First-principles data

Within r2SCAN + SOC, holes in the valence band of tetragonal AlPS₄ (space group P4̄2c) is found to have a peak τ-scaled power factor σS²/τ at 300 K of 7.4 ×10¹⁰ W/(m K² s), a peak τ-scaled power factor σS²/τ at 600 K of 14 ×10¹⁰ W/(m K² s) and a peak τ-scaled power factor σS²/τ at 900 K of 16 ×10¹⁰ W/(m K² s).